Simulation summary

At the r2SCAN level, Mg3RhCu (space group Cmcm, #63) shows a states at the Fermi level of 0.37 per eV per atom.
According to r2SCAN+rVV10, As0.09Te0.4Se0.51 glass (remark: a learned potential made the glass; this method failed its lab check; its conductivities tend to be low) has a Allen-Feldman thermal conductivity at 300 K of 0.136 W/(m K) and a thermal diffusivity at 300 K of 0.111 mm²/s.
At the r2SCAN+rVV10 level, ErIBr2 (space group C2/m, #12) shows a nearest neighbours (Er–Br) of 2.76 Å and a nearest neighbours (Er–I) of 2.99 Å.
At the r2SCAN+U level, K2Cu3ZrF12 (space group C2) shows an energy above hull of 59 meV/atom and a density of 3.28 g/cm³.
According to r2SCAN+rVV10, a WC-type MoP (10-10)/hexagonal AlN (10-10) junction has a shortest distance across of 1.81 Å and an interface dipole of 2.29 eV.
According to r2SCAN+U, La5Mo4O16 (space group P1) has an elastic constant (C24) of 1.0 GPa, an elastic constant (C25) of 5.0 GPa, an elastic constant (C26) of -10.6 GPa, an elastic constant (C34) of -15.3 GPa, an elastic constant (C35) of 4.8 GPa and an elastic constant (C36) of -7.1 GPa.
At the PBEsol level, Sc3In3Sn2GeAl3 (space group P-1, #2) shows a bulk modulus of 76 GPa.
According to r2SCAN, Y2Zr3Rh4 (space group P21/c) has a field gradient Vzz (Y) of 4.03 ×10²¹ V/m² and a field gradient's asymmetry (Y) of 0.19.
At the HSE06 level, ordered NaSe0.5S0.5 (space group P-6m2, #187) shows a theoretical band gap of 1.77 eV.
At the r2SCAN+rVV10 level, BaRh2Sb (space group R-3m) shows a states at the Fermi level per eV per atom of its element (Ba 5d) of 0.28, a states at the Fermi level per eV per atom of its element (Rh 4d) of 0.42, a states at the Fermi level per eV per atom of its element (Sb 5s) of 0.017 and a states at the Fermi level per eV per atom of its element (Sb 5p) of 0.33.
At the PET-OMat-S (machine-learned potential) level, In2AlSbAs2 (space group Imm2, #44) shows a shear modulus (Hill average) of 25.82 GPa, a Young's modulus (Hill average) of 65.79 GPa, a Poisson's ratio (Hill average) of 0.274, a Vickers hardness (empirical estimate) of 3.899 GPa, a longitudinal speed of sound in a polycrystal of 4.104 km/s and a transverse speed of sound in a polycrystal of 2.290 km/s.
According to r2SCAN, the Y2Ir5B4(111) surface (space group Fmmm, #69) (top layer half a plane of Ir, then Y) has an outer atoms move out from slab middle (Ir) of -0.17 Å.
At the r2SCAN level, Mg4Pd5Zn (space group P4/mmm) shows a states at the Fermi level of 0.30 per eV per atom.
According to HISS, HfPdMn (space group I4mm, #107) has a volume of 17.7 Å³/atom.
According to HSE06, SrCoRhSi2 (space group I-4m2, #119) has a theoretical band gap of 0.00 eV.
According to r2SCAN, Mg3Pd4 (space group R-3, #148) has a reflectance (450 nm) of 55 %, a reflectance (550 nm) of 62 %, a reflectance (633 nm) of 66 % and a reflectance (650 nm) of 66 %.
According to r2SCAN, the La3Ru(010) surface (space group Pnma, #62) (remark: on (010), C next to La, H to La and Ru) has a barrier to splitting gaseous CH4 in r2SCAN of 0.83 eV, a barrier to splitting adsorbed CH4 in r2SCAN of 0.93 eV, a transition-state energy for splitting CH4 in r2SCAN of 0.83 eV and an energy of CH4's fragments side by side in r2SCAN of -0.55 eV.
According to r2SCAN+rVV10, C28H20Cl6FeN4 (space group P-1) has a bulk modulus of 13 GPa.
According to MACE-MPA-0 (machine-learned potential), SrAg2Zn (space group R-3m, #166) has a lowest optical phonon at the zone centre (negative if imaginary) of 45.28 cm⁻¹.
At the r2SCAN+rVV10 level, Ge3TaSb23Se43 (space group P3, #143) (nonmagnetic calculation) shows a density of 3.85 g/cm³ and a cohesive energy of 3.10 eV/atom.
At the r2SCAN level, Zr4SiC2As (space group P-6m2, #187) shows a shear modulus of 99.7 GPa, a Young's modulus of 248 GPa, a Poisson ratio of 0.24, a density of 6.24 g/cm³, a hydrostatic bulk modulus of 162 GPa and a universal anisotropy index of 0.22.
According to r2SCAN+rVV10, Tl3YBi2Se6 (space group C2/m) has a volume of 29.2 Å³/atom.
According to PBEsol, Sc4Mn4Pb3Si (space group I4mm) has a bulk modulus of 93 GPa.
At the r2SCAN level, BaMg2Si2 (space group P4/nmm, #129) shows a states at the Fermi level per eV per atom of its element (Ba 5d) of 0.14 and a states at the Fermi level per eV per atom of its element (Si 3p) of 0.29.